CoO2Rb [I-42d, tetragonal]; r²SCAN+U; unit cell volume (Z = 4): 257.0 Å³